Computed values

Formula, Symmetry, Case, Theory, HSE06 Weiss constant from a fit to ordered spin states [K]
Ca(VO)2(PO4)2, Fdd2, transition: Curie, HSE06 fit to orders, 6
Mg5VO6, "R-3m, rhombohedral", transition: Néel, HSE06 fit to orders, -1804